* orthorhombic Sb₂SiO₅ (No. 36): DFT-r2SCAN (remark: doubtful: it relaxed to a cell whose proportions differ from the given one's by over 8%) mean electronic relative permittivity 4.271, long-wavelength refractive index (mean over directions) 2.067
* cubic CsCaIrH₆ (No. 216): DFT (LDA) mean electronic relative permittivity 3.913, long-wavelength refractive index (mean over directions) 1.978, birefringence (extraordinary less ordinary index) 0.000
* trigonal Ba₃HfSn₂O₉ (No. 164): LDA+U mean electronic relative permittivity 4.617, long-wavelength refractive index (mean over directions) 2.149, birefringence (extraordinary less ordinary index) -0.002
* Cs4I3F (Pm-3m): DFT-PBEsol mean electronic relative permittivity 2.685, long-wavelength refractive index (mean over directions) 1.639, birefringence (extraordinary less ordinary index) 0.000
* monoclinic Zn₂Si₂PAs₃ (No. 5): DFT-PBEsol (remark: doubtful) mean electronic relative permittivity 12.38, long-wavelength refractive index (mean over directions) 3.518
* K2NaLiSSe (Pmm2): DFT-PBEsol mean electronic relative permittivity 3.832, long-wavelength refractive index (mean over directions) 1.958